First-principles data

According to r2SCAN+rVV10 with HSE06 band edges, a Cu-on-Ti antisite defect (CuTi) in TiCuPSe₅ (P1̄, No. 2) (site 2i at 0.23 0.5 0.5, in the growth that favours it most) (remark: further charges may be stable) has a formation energy with the Fermi level at midgap of 0.91 eV.

According to HSE12s, ZnCd₂MgSO₃ (Pm, No. 6) (+1.6% uniaxial strain along [010], other dimensions held) has a min. optical phonon freq. at Γ (imag. as negative) of 70.67 cm-1.